Calculated properties

Q: What does PBEsol give for Fe4CuPd2Ni [#123]?
A: The calculated band gap is 0.00 eV.